Task: estimate the mBEEF result for monoclinic Ga3Cd3Sb3SeS2 (space group Cm).
Answer: hole mass (harmonic mean over directions) 0.111 m_e